First-principles data

Fe1 O6 Rh1 Sb1 in #163
functional: r²SCAN+U
shear modulus: 87.1 GPa
Young's modulus: 227 GPa
Poisson ratio: 0.30
density: 6.39 g/cm³
hydrostatic bulk modulus: 184 GPa
universal anisotropy index: 0.30

Bi2 Cu1 Ir1 O6 in #2
functional: r²SCAN+U
states at the Fermi level per eV per atom of its element (Bi 6s): 0.016
states at the Fermi level per eV per atom of its element (Bi 6p): 0.029
states at the Fermi level per eV per atom of its element (Cu 3d): 0.063
states at the Fermi level per eV per atom of its element (Ir 5d): 0.71
states at the Fermi level per eV per atom of its element (O 2p): 0.096